Computed values

At the AMSET (on r2SCAN's bands) level, Mg3TeO6 (R-3) (wavelength: 213, thickness: 1200, diameter: 40, bias: 3, gap: HSE06, bands: semilocal, electron mobility: 36) (remark: with an input set by hand) shows a mobility of holes in the photodiode of 3.8 cm²/(V s).